Q: What does r2SCAN with HSE06's shift give for glassy S0.36Ge0.34Te0.3 (remark: a learned potential made the glass)?
A: The refractive index at 1550 nm is 3.107.

Q: What does r2SCAN with HSE06's shift give for glassy Se0.72Ga0.12As0.1Ge0.06 (remark: a learned potential made the glass)?
A: The refractive index at 1550 nm is 2.689.

Task: estimate the r2SCAN with HSE06's shift result for amorphous Si16Sb12Te49S23 (remark: a learned potential made the glass).
Answer: refractive index at 1550 nm 3.224

Q: What does r2SCAN with HSE06's shift give for amorphous Ge45Si12Se25Te18 (remark: a learned potential made the glass)?
A: The refractive index at 1550 nm is 3.936.

Q: What does r2SCAN with HSE06's shift give for glassy Se0.56As0.21In0.17S0.06 (remark: a learned potential made the glass)?
A: The refractive index at 1550 nm is 2.815.

Task: estimate the r2SCAN with HSE06's shift result for glassy Se0.83Ge0.12As0.05 (remark: a learned potential made the glass).
Answer: refractive index at 1550 nm 2.607